crystal; space group; case; observed; functional; result
monoclinic Sc3GaN4; Cm, no. 8; -; -; PBEsol; "α_V/3 (300 K) 4.132 ppm/K; thermodynamic Grüneisen parameter γ_th at 300 K 0.776; C_p at 300 K 150.00 J/(mol K); entropy at 298.15 K 136.08 J/(mol K)"
orthorhombic ErMgGa3; Cmcm, no. 63; -; -; a learned potential, quasi-harmonic to first order, at constant pressure, on a structure that the potential relaxed and DFT didn't; heat capacity at constant pressure at 300 K by a learned potential 121.5 J/(mol K)
zinc-blende ZnSe; F-43m; -; linear thermal expansion coefficient 7 10⁻⁶/K (298 K, approximate value), Grüneisen parameter 0.75 (high-temperature value, thermal expansion), heat capacity 49 J/(mol K) (300 K), standard entropy 16.8 cal/(mol K) (298 K); PBEsol; "α_V/3 (300 K) 7.078 ppm/K; thermodynamic Grüneisen parameter γ_th at 300 K 0.793; C_p at 300 K 47.52 J/(mol K); entropy at 298.15 K 72.50 J/(mol K)"
orthorhombic CaPbSn; Cmcm, no. 63; -; -; PBEsol, quasi-harmonic to first order, at constant pressure, with the electrons' part, if any; PBEsol specific heat at constant pressure at 300 K 77.1 J/(mol K)
trigonal MgF2; P-31m, no. 162; -; "MgF2 (rutile, P42/mnm): heat capacity 61.89 J/(mol K) (298 K); MgF2 (sellaite, P42/mnm): standard entropy 57.24 J/(mol K) (298 K)"; r2SCAN, harmonic; "edge wavenumber ratio ν_high/ν_low for the first gap in the r2SCAN lattice vibration spectrum (1 in the absence of a gap) 1; zero-point energy (ZPE) calculated with r2SCAN 60.9 meV per atom; vibrational contribution to the entropy at 298 K using the r²SCAN functional 54.9 J/(mol K); harmonic vibrational heat capacity at 298 K calculated with r2SCAN 60.0 J/(mol K)"
NbP; I41md; -; -; PBEsol; "lowest zone-center optical phonon frequency (negative if imaginary) 187.6 cm^-1; α_V/3 (300 K) 5.230 ppm/K; thermodynamic Grüneisen parameter γ_th at 300 K 1.390; C_p at 300 K 42.76 J/(mol K); entropy at 298.15 K 41.74 J/(mol K)"
Ta2VCAs; Cmcm; -; -; PBEsol, harmonic; "ratio of upper to lower edge frequency of the lowest phonon band gap (PBEsol, 1 if no gap) 1.95; harmonic ZPVE at the GGA-PBEsol level 50.7 meV per atom; PBEsol vibrational entropy S_vib at 298 K 133.0 J/(mol K); harmonic lattice specific heat at 298 K computed with the PBEsol functional 104.5 J/(mol K)"
cubic ErAu; Pm-3m, no. 221; -; -; PBEsol, harmonic; "PBEsol vibrational entropy S_vib at 298 K 107.4 J/(mol K); lowest phonon frequency at cell-doubling q-points (PBEsol, negative if imaginary) 12 cm^-1; PBEsol maximum zone-center phonon frequency without the nonanalytic term 86 cm^-1; mean vibrational frequency calculated with the PBEsol functional 72 cm^-1; harmonic ZPVE at the GGA-PBEsol level 13.5 meV per atom; ratio of upper to lower edge frequency of the lowest phonon band gap (PBEsol, 1 if no gap) 1"
rock-salt ScSb; Fm-3m; at 4.5 GPa; -; PET-OMAD-S (machine-learned potential); "α_V/3 (300 K) 8.112 ppm/K; thermodynamic Grüneisen parameter γ_th at 300 K 1.234; C_p at 300 K 47.38 J/(mol K); entropy at 298.15 K 67.54 J/(mol K)"
CuAu-ordered Ga2AsP; P-4m2; -; GaP0.5As0.5 (alloy, F-43m): linear thermal expansion coefficient 5.91 10⁻⁶/K (lattice constant measurements); PET-OMAD-S (machine-learned potential); "α_V/3 (300 K) 4.955 ppm/K; thermodynamic Grüneisen parameter γ_th at 300 K 0.602; C_p at 300 K 90.92 J/(mol K); entropy at 298.15 K 121.60 J/(mol K)"
TlSe-type KInS2; -; -; -; r2SCAN, quasi-harmonic to first order, at constant pressure; C_p(300 K) from r2SCAN 96.0 J/(mol K)
tetragonal BeCrO4; I-4, no. 82; element: O; -; r2SCAN, harmonic; "edge wavenumber ratio ν_high/ν_low for the first gap in the r2SCAN lattice vibration spectrum (1 in the absence of a gap) 1.05; zero-point energy (ZPE) calculated with r2SCAN 91.0 meV per atom; vibrational contribution to the entropy at 298 K using the r²SCAN functional 102.0 J/(mol K); average vibrational frequency of O (r2SCAN) 465 cm^-1; O-sublattice mean force constant at the r2SCAN level 308 N/m"